Task: estimate the DFT (r2SCAN) result for Br4RbTl (I41/a).
Answer: formation energy -1.1 eV atom⁻¹